Calculated properties

When TaPt₈ (#139) (-1.6% strain applied along the [100] axis) is calculated with EAM (force field), the total energy per atom referenced to zero strain is 1.872 meV per atom and the uniaxial stress (tension positive) is -2.519 GPa.
We ran DFT-r2SCAN on ordered W₀.₇₅Mo₀.₂₅Cr (#123) and found that its unscreened free-electron (Drude) plasma energy is 5.36 eV, its minimum unscreened ħω_p over polarizations is 5.16 eV, its energy of the lowest plasmon mode is 12.10 eV, its absorptance averaged over the solar spectrum in the opaque limit is 37 %, its luminous transmittance of a 10 nm thick film is 12 % and its spectral extent of optical hyperbolicity is 0.00 eV.
We ran DFT-r2SCAN on BaAg2Ge2 (I4/mmm) and found that its ⟨v_F²⟩^(1/2) is 0.82 ×10⁶ m/s, its Allen–Dynes logarithmically averaged phonon energy is 11 meV, its Allen–Dynes root-mean-square phonon frequency ω_2 is 14 meV, its EPC constant λ × second moment of the phonon energy ⟨ω²⟩ is 76 meV², its median phonon energy weighted by α²F(ω)/ω is 12 meV and its highest phonon energy ħω_max is 25 meV.
We ran DFT-r2SCAN on AlBN₂ (#26) (ε_biax = +1% in the (001) plane) and found that its cell volume per atom is 8.2 Å³/atom.
When CoMnCrO₄ (#74) is calculated with r²SCAN+U shifted to the HSE06 gap, the refractive index for 589 nm light polarised parallel to the a-axis is 2.40, the index of refraction along b at a wavelength of 589 nm is 2.42 and the index of refraction for c-polarized light (589 nm) is 2.39.
We ran r²SCAN+rVV10 with HSE06 band edges on Fm-3m Ir(100) on I41/amd TiO2(112) (remark: this method failed a lab check: a barrier's change between two metals on one substrate) and found that its electron injection barrier is 0.402 eV and its hole injection barrier is 3.19 eV.
We ran Boltzmann equation in r²SCAN+rVV10 on half-Heusler ScRhTe and found that its relative coherence contribution to the lattice thermal conductivity at 300 K (BTE, r2SCAN) is 0.00 %, its κ_ph anisotropy ratio (max/min, 300 K, r2SCAN-BTE) is 1.00, its lowest directional κ_L at 300 K (r2SCAN, phonon BTE) is 14.41 W/(m K), its average phonon broadening relative to mode frequency at 300 K from the BTE with the r2SCAN functional is 0.50 % and its direction-averaged lattice thermal conductivity κ_L at 300 K from dispersion-corrected r2SCAN is 14.41 W/(m K).
When Cs₆HgBr₅ (#12) is calculated with r²SCAN+rVV10, the hull distance is 111 meV per atom, the cohesion energy is 2.71 eV atom⁻¹, the ρ is 3.99 g/cm³ and the SOC-corrected formation energy is -1.652 eV atom⁻¹.
We ran DFT-r2SCAN on a P–N defect pair (P_{Si}–N_{O}) in α-quartz SiO₂ and found that its lowest energy found relative to the nearest-neighbour configuration for defects 3.53 Å apart in charge state 0 is 1.39 eV and its lowest energy found relative to the nearest-neighbour configuration for defects 3.62 Å apart in charge state 0 is 1.64 eV.
When FeTiSiO₅ (#9) is calculated with r²SCAN+U, the magnetic moment is 0.00 μB/atom.
When an As atom occupying a S lattice site (As_{S}) in Ag₃PS₄ (#31) (crystallographic site 4b, atomic coordinates (0.22, 0.66, 0.57)) is calculated with r²SCAN with HSE06 band edges (remark: further charges may be stable), the zero-phonon line for hole capture in charge state -1 is 1.12 eV, the E_rel (h⁺ capture at q = -1) is 0.25 eV, the mean phonon energy ħω for hole capture at q = -1 is 32 meV, the classical NMP hole-capture barrier (initial charge state -1) is 0.77 eV, the emission peak energy for radiative hole capture in charge state -1 is 0.87 eV and the emission bandwidth at 300 K for hole capture by a center of charge -1 is 0.28 eV.
When Zr₆PdSn (#143) is calculated with DFT-HSE06, the calculated energy gap is 0.00 eV.
We ran DFT-r2SCAN on TmIrGe (#62) and found that its Tm 5d PDOS per atom integrated over occupied states is 2.2, its thulium 5d band centre (filled states only, Fermi level at zero) is -2.92 eV, its Ir 5d PDOS per atom integrated over occupied states is 8.0, its iridium 5d band centre (filled states only, Fermi level at zero) is -3.00 eV, its Ge 4s PDOS per atom integrated over occupied states is 1.3 and its germanium 4s band centre (filled states only, Fermi level at zero) is -9.60 eV.
We ran DFT-r2SCAN on Sr2YCu3O7 (Pmmm) and found that its Sr-4d N(E_F) per eV per Sr atom is 0.013, its Y-4d N(E_F) per eV per Y atom is 0.009, its Cu-3d N(E_F) per eV per Cu atom is 0.34 and its O-2p N(E_F) per eV per O atom is 0.16.
We ran HISS on the (101̄0) surface plane of Ti₂Rh₃Cu (#164) (slab thickness = 11.1 Å) and found that its mean density of states in a window of roughly ±0.2 eV centred on E_F is 0.413 states/eV per atom.
When the Li interstitial (Liᵢ) in DyPS₄ (#142) (growth conditions most conducive to defect formation) is calculated with r²SCAN with HSE06 band edges (remark: further charges may be stable), the charge-state +1 formation energy (E_F at the VB maximum) is -1.08 eV.